| Compound | Space group | Case | Method | Remark | Result | experimental value |
|---|---|---|---|---|---|---|
| NiTiO₃ | Pnma, #62 | - | AK13 | - | largest local magnetic moment (spin contribution) 1.656 μ_B | NiTiO3 (trigonal, R-3): ordered moment 2.2 μB (for Ni, 4.2 K) |
| Ba₂Ni₃Sb₂O₂ | I4/mmm, #139 | - | rMS-RPBEl | doubtful | largest local magnetic moment (spin contribution) 0.855 μ_B | - |
| triclinic CaGe₂O₅ | - | substitutional rhenium on the calcium site (Re(Ca)), substituted fraction x = 1/4 | r²SCAN | doubtful | largest local magnetic moment (spin contribution) 1.800 μ_B | - |
| Fe₂Mg₂OTe₃ | P4̄m2, #115 | two-up, two-down spin sequence | N12 | - | largest local magnetic moment (spin contribution) 2.568 μ_B; relative energy ΔE (FM start = 0) -88.76 meV per Fe atom | - |
| Mn4Ir3PtSn4 | P-43m | spins tetrahedral | HSE06 | - | largest local magnetic moment (spin contribution) 4.175 μ_B; E − E(FM start) -67.51 meV per Mn atom | - |
| SrCr₂NiF₈ | Cmmm, #65 | - | HSE06 | - | largest local magnetic moment (spin contribution) 3.297 μ_B | - |
| Mn3FePb2F12 | C2 | - | rev-vdW-DF2+U | - | largest local magnetic moment (spin contribution) 4.682 μ_B | - |
| inverse Heusler Mn₂CoAl | - | +1.8% shear, axes [110] and [001] | PBEsol | doubtful | largest local magnetic moment (spin contribution) 2.364 μ_B; energy difference ΔE with respect to the unstrained lattice 1.793 meV atom⁻¹; stress in shear 2.847 GPa | - |
| MoO2 | Fm-3m | - | PBEsol | - | largest local magnetic moment (spin contribution) 1.401 μ_B | - |
| FrRuF₆ | R3̄m, #166 | (112̄0) face, 8.1 Å thick film | HISS | - | largest local magnetic moment (spin contribution) 1.963 μ_B | - |
| NiPtF₆ | R3̄, #148 | -1.5% (101̄0) biaxial strain | HSE06 | - | largest local magnetic moment (spin contribution) 1.800 μ_B; energy difference ΔE with respect to the unstrained lattice 1.618 meV atom⁻¹; direction-averaged in-plane stress σ_ip (positive for tension) -1.380 GPa | - |
| SrMn₂Te₃ | P3̄m1, #164 | - | HSE06 | not the ground state | largest local magnetic moment (spin contribution) 4.552 μ_B | - |